Computed values

orthorhombic Sn<sub>4</sub>Au<sub>2</sub>Pd<sub>2</sub>Sr<sub>3</sub> in Immm, No. 71
functional: r²SCAN
reflectance (450 nm): 42 %
reflectance (550 nm): 48 %
reflectance (633 nm): 51 %
reflectance (650 nm): 52 %

Sc6Ag5Bi in Immm
functional: r²SCAN
reflectance (450 nm): 40 %
reflectance (550 nm): 40 %
reflectance (633 nm): 43 %
reflectance (650 nm): 43 %

hexagonal CsC<sub>6</sub> in P6<sub>3</sub>/mmc, No. 194
functional: r²SCAN
reflectance (450 nm): 5 %
reflectance (550 nm): 56 %
reflectance (633 nm): 60 %
reflectance (650 nm): 60 %

hexagonal AuPdO<sub>2</sub> in P6<sub>3</sub>/mmc, No. 194
functional: r²SCAN
reflectance (450 nm): 39 %
reflectance (550 nm): 35 %
reflectance (633 nm): 28 %
reflectance (650 nm): 27 %

orthorhombic Rh<sub>2</sub>AcSi in Cmcm, No. 63
functional: r²SCAN
reflectance (450 nm): 49 %
reflectance (550 nm): 49 %
reflectance (633 nm): 52 %
reflectance (650 nm): 53 %

tetragonal Fe<sub>2</sub>VSc in P4/mmm, No. 123
functional: r²SCAN
reflectance (450 nm): 51 %
reflectance (550 nm): 52 %
reflectance (633 nm): 55 %
reflectance (650 nm): 56 %

monoclinic La<sub>3</sub>Ba<sub>2</sub>S<sub>6</sub> in C2/m, No. 12
functional: r2SCAN+rVV10
reflectance (450 nm): 16 %
reflectance (550 nm): 12 %
reflectance (633 nm): 13 %
reflectance (650 nm): 13 %

monoclinic Ni<sub>2</sub>LaSb<sub>2</sub> in C2/m, No. 12
functional: r²SCAN
reflectance (450 nm): 42 %
reflectance (550 nm): 45 %
reflectance (633 nm): 49 %
reflectance (650 nm): 50 %

orthorhombic Zn<sub>5</sub>Ir<sub>3</sub> in Cmmm, No. 65
functional: r²SCAN
reflectance (450 nm): 51 %
reflectance (550 nm): 53 %
reflectance (633 nm): 54 %
reflectance (650 nm): 54 %

LaMgZn17 in R3m
functional: r²SCAN
reflectance (450 nm): 75 %
reflectance (550 nm): 74 %
reflectance (633 nm): 72 %
reflectance (650 nm): 72 %

tetragonal Rh<sub>3</sub>FeTi<sub>8</sub> in P4/mmm, No. 123
functional: r²SCAN
reflectance (450 nm): 55 %
reflectance (550 nm): 62 %
reflectance (633 nm): 60 %
reflectance (650 nm): 60 %

orthorhombic VP<sub>3</sub> in Imm2, No. 44
functional: r²SCAN
reflectance (450 nm): 52 %
reflectance (550 nm): 51 %
reflectance (633 nm): 48 %
reflectance (650 nm): 48 %